First-principles data

Within HSE06+D3, CsCuS6 (P-1) is found to have a ΔEf of -0.41 eV/atom.